DFT results

compound & space group & method & result & measured \\
\hline
Rb$_{2}$GeO$_{2}$Se & C2/m, #12 & r2SCAN+rVV10 & ΔE$_{hull}$ 51 meV/atom; atomisation energy per atom 3.97 eV atom⁻¹; theoretical density 3.97 g/cm^3 & - \\
CsCrGe2Br8 & P-3 & r2SCAN+U+rVV10 & ΔE$_{hull}$ 36 meV/atom; theoretical density 4.37 g/cm^3 & - \\
Rb2(SH)I & P21/m & r2SCAN+rVV10 & ΔE$_{hull}$ 13 meV/atom; atomisation energy per atom 2.93 eV atom⁻¹; theoretical density 3.18 g/cm^3; ΔH$_{f}$ (incl. SOC) -1.223 eV atom⁻¹ & - \\
Ce2SiS5 & P21/c & r2SCAN meta-GGA & ΔE$_{hull}$ 0.0 meV/atom; atomisation energy per atom 5.26 eV atom⁻¹; theoretical density 4.23 g/cm^3 & density 4.28 g/cm³ (monoclinic, X-ray density) \\
LaP$_{5}$ & P2$_{1}$/m, #11 & r2SCAN meta-GGA & ΔE$_{hull}$ 0.0 meV/atom; atomisation energy per atom 4.17 eV atom⁻¹; theoretical density 3.67 g/cm^3 & - \\
FeRaN$_{3}$ & Cmcm, #63 & r2SCAN meta-GGA & ΔE$_{hull}$ 0.0 meV/atom; atomisation energy per atom 4.57 eV atom⁻¹; theoretical density 6.71 g/cm^3; ΔH$_{f}$ (incl. SOC) -0.471 eV atom⁻¹ & - \\
Na4MoO2N2 & P-1 & r2SCAN meta-GGA & ΔE$_{hull}$ 0.0 meV/atom; atomisation energy per atom 4.05 eV atom⁻¹; theoretical density 3.08 g/cm^3 & - \\
Cs$_{2}$C$_{3}$HO$_{3}$N$_{3}$·2H$_{2}$O & Imm2, #44 & r2SCAN meta-GGA & ΔE$_{hull}$ 3 meV/atom; atomisation energy per atom 4.61 eV atom⁻¹; theoretical density 2.93 g/cm^3 & - \\